First-principles data

BaZr2O5 [Pnma] was studied in r2SCANh (remark: without LO-TO splitting), where its highest Γ-point phonon frequency equals 791 cm^-1.
Within r²SCAN, Sc6Bi2SbS3 [C2/m] (-0.8% uniaxial strain parallel to [010]) (remark: without LO-TO splitting) is found to have a highest Γ-point phonon frequency of 299 cm^-1.